r2SCAN meta-GGA predicts that BaU2S5 (space group P21/c) has an other spins edge below the valence band top of 0.75 eV and an other spins edge above the conduction band bottom of 0.83 eV. r2SCAN+U predicts that V2OF5 (space group P1) has an other spins edge below the valence band top of 2.74 eV and an other spins edge above the conduction band bottom of 1.03 eV.